Simulation summary

We ran DFT-r2SCAN on alpha-ThSi2-type LaSi2 (I41/amd) and found that its phonon cutoff energy is 52 meV.

We ran PBEsol with spin–orbit coupling on PtCu3 (Pm-3m) and found that its phonon cutoff energy is 32 meV.

When Y4GaGe3 (Pmm2) is calculated with DFT-r2SCAN, the phonon cutoff energy is 26 meV.

We ran PBEsol with spin–orbit coupling on YAu2 (I4/mmm) and found that its phonon cutoff energy is 24 meV.

When SrCo2Al9 (P6/mmm) is calculated with DFT-r2SCAN, the phonon cutoff energy is 60 meV.

When LuZnSn2 (P4/nmm) is calculated with PBEsol with spin–orbit coupling, the phonon cutoff energy is 22 meV.